[r2SCAN+rVV10] monoclinic As1 Np1 Te1 [P2_1/m]: electron occupation of the 6d subshell per neptunium atom = 2.4, electron occupation of the 5f subshell per neptunium atom = 4.1, neptunium 5f band centre (filled states only, Fermi level at zero) = -0.71 eV, electron occupation of the 4s subshell per arsenic atom = 1.6, arsenic 4s band centre (filled states only, Fermi level at zero) = -10.58 eV, electron occupation of the 4p subshell per arsenic atom = 3.3